Calculated properties

Compound, Space group, Theory, Result
Co2MnNi6, C2/m, HSE06, cell volume (18 atoms) 210.1 Å³; volume per atom 11.67 Å³
Ba3Am2O5Te, Pmmm, r2SCAN, cell volume (11 atoms) 246.1 Å³
Ca2LaNbO6, R3, r2SCAN, cell volume (hexagonal axes) 431.6 Å³; number of atoms in the cell 30
Rb3TlO3, P21/c, r²SCAN+rVV10, cell volume (Z = 4) 624.7 Å³
Hg3Sb2O2F12, R-3m, r²SCAN+rVV10, cell volume (hexagonal axes) 1012 Å³; number of atoms in the cell 57
CeMoO4Cl, Pc, rev-vdW-DF2, cell volume 428.7 Å³; number of formula units Z 4
CsNb5O13, C2/m, r2SCAN, cell volume 1189 Å³; number of formula units Z 4
ScGa3N4, P-43m, HSE06, cell volume 97.03 Å³; number of atoms in the cell 8
Sc4Ni6SiGe, P-3m1, r2SCAN, cell volume 166.5 Å³; number of formula units Z 1; volume per atom 13.88 Å³
Ni3Ru2Al6, I4/mmm, r2SCAN, cell volume 278.3 Å³; number of atoms in the cell 22; volume per atom 12.65 Å³
Pr3Mn7C2, P-3m1, PBE, cell volume 361.0 Å³; number of formula units Z 2
RhPSe, P213, OFR2, cell volume 195.3 Å³; number of atoms in the cell 12; volume per atom 16.28 Å³
GeSiO4, Cmmm, PBEsol, cell volume (12 atoms) 103.0 Å³
Ti3NbRu3Co, Amm2, PBEsol, cell volume (Z = 2) 226.4 Å³
AgSbTe2, R-3m, HSE06, "cell volume (hexagonal axes, 12 atoms) 337.8 Å³; volume per atom 28.15 Å³"
Rh6InGa5, Cmmm, r2SCAN, cell volume (Z = 2) 337.2 Å³